Simulation summary

Zn3Ga3Sn [P63/mmc]; r²SCAN; imaginary dielectric function ε2 (interband only) at 0.5 eV: 152; imaginary dielectric function ε2 (interband only) at 0.75 eV: 106; imaginary dielectric function ε2 (interband only) at 1 eV: 96; imaginary dielectric function ε2 (interband only) at 1.25 eV: 86; imaginary dielectric function ε2 (interband only) at 1.5 eV: 62; imaginary dielectric function ε2 (interband only) at 2 eV: 28
SrB2HfO6 [R-3c]; PBEsol; theoretical Eg: 5.26 eV
α2-Ti₃Al(0001) covered by rhombohedral NiS(101̄1), coincidence cell 2; r2SCAN+rVV10; smallest cross-interface atomic separation: 2.31 Å
hexagonal LiMg₄Os₂H₁₃ [P6₃/mmc], aluminum incorporated on the magnesium sublattice (Al_{Mg}), Wyckoff position 4e at (0, 0, 0.15), chemical potentials fixed by the host's decomposition products; r2SCAN with HSE06 band edges (remark: further charges may be stable); formation energy (EF = Eg/2): 1.48 eV
Pnma Ir3Si4(100) on P-3m1 La2O3(01-11); r2SCAN+rVV10; smallest cross-interface atomic separation: 1.65 Å; interface dipole: 2.40 eV
La(CN2)Cl [P21/m], Zr on La's site; r2SCAN with HSE06 band edges; zero-phonon line for hole capture in charge state 0: 3.27 eV; dFC (hole capture, initial charge state 0): 0.78 eV; average phonon energy for hole capture in charge state 0: 81 meV; lower bound on the Huang–Rhys factor S for hole capture in charge state 0: 9.7; classical NMP hole-capture barrier (initial charge state 0): 1.98 eV; luminescence band maximum for radiative capture of a hole by the defect with charge 0: 2.49 eV
LaLuNb2O8 [I-4]; LDA (remark: doubtful: it includes the strain energy of another functional's geometry); ΔEf: -3.51 eV/atom
monoclinic Ba₂In₂Sn₇ [C2/m]; r²SCAN; plasma energy: 2.62 eV; root mean square (RMS) electron velocity on the Fermi surface: 4.80 ×10⁵ m/s; ρ0λ product: 37.6 ×10⁻¹⁶ Ω m²; lowest plasma frequency ωp: 2.24 eV; maximum plasma frequency: 2.99 eV; electrical resistivity times electron mean free path (ρ·λ) for transport along the best axis: 30.5 ×10⁻¹⁶ Ω m²